SrScPO (space group Pmc2₁, orthorhombic); r2SCAN shifted to the HSE06 gap; calculated onset–gap separation (E_onset − E_gap): 0.26 eV; threshold energy for direct absorption of 10 per micrometer: 2.95 eV; optical absorption coefficient for vertical transitions at a wavelength of 589 nm: 0.00 per μm; maximum theoretical PV efficiency for a 0.5-micrometer-thick absorber (direct absorption only): 12.0 %
Cu2SiS3 (space group Cmc21); r2SCAN shifted to the HSE06 gap; calculated onset–gap separation (E_onset − E_gap): 0.41 eV; threshold energy for direct absorption of 10 per micrometer: 3.17 eV; optical absorption coefficient for vertical transitions at a wavelength of 589 nm: 0.00 per μm; maximum theoretical PV efficiency for a 0.5-micrometer-thick absorber (direct absorption only): 6.8 %
CsK2TiBr6 (space group P1); r2SCAN+U+rVV10 shifted to the HSE06 gap; calculated onset–gap separation (E_onset − E_gap): 1.15 eV; threshold energy for direct absorption of 10 per micrometer: 4.12 eV; optical absorption coefficient for vertical transitions at a wavelength of 589 nm: 0.00 per μm; maximum theoretical PV efficiency for a 0.5-micrometer-thick absorber (direct absorption only): 1.5 %
Ba2CrTaSe6 (space group C2/m); r2SCAN+rVV10 shifted to the HSE06 gap; calculated onset–gap separation (E_onset − E_gap): 0.16 eV; threshold energy for direct absorption of 10 per micrometer: 1.62 eV; optical absorption coefficient for vertical transitions at a wavelength of 589 nm: 38 per μm; maximum theoretical PV efficiency for a 0.5-micrometer-thick absorber (direct absorption only): 29.3 %
C₁₅H₁₁N₃O₃ (space group Cc, monoclinic); r2SCAN+rVV10 shifted to the HSE06 gap; calculated onset–gap separation (E_onset − E_gap): 0.01 eV; threshold energy for direct absorption of 10 per micrometer: 2.76 eV; optical absorption coefficient for vertical transitions at a wavelength of 589 nm: 0.00 per μm; maximum theoretical PV efficiency for a 0.5-micrometer-thick absorber (direct absorption only): 7.7 %
CuAsO₄ (space group C2/m, monoclinic); r2SCAN+rVV10 shifted to the HSE06 gap; calculated onset–gap separation (E_onset − E_gap): 0.44 eV; threshold energy for direct absorption of 10 per micrometer: 2.72 eV; optical absorption coefficient for vertical transitions at a wavelength of 589 nm: 0.00 per μm; maximum theoretical PV efficiency for a 0.5-micrometer-thick absorber (direct absorption only): 8.7 %
Sr3AsBrCl2 (space group P4/mmm); r2SCAN+rVV10 shifted to the HSE06 gap; calculated onset–gap separation (E_onset − E_gap): 0.09 eV; threshold energy for direct absorption of 10 per micrometer: 2.80 eV; optical absorption coefficient for vertical transitions at a wavelength of 589 nm: 0.00 per μm; maximum theoretical PV efficiency for a 0.5-micrometer-thick absorber (direct absorption only): 15.1 %
calcium magnesium silicide (space group P2₁/m, monoclinic); r2SCAN shifted to the HSE06 gap; calculated onset–gap separation (E_onset − E_gap): 0.59 eV; threshold energy for direct absorption of 10 per micrometer: 1.63 eV; optical absorption coefficient for vertical transitions at a wavelength of 589 nm: 54 per μm; maximum theoretical PV efficiency for a 0.5-micrometer-thick absorber (direct absorption only): 8.8 %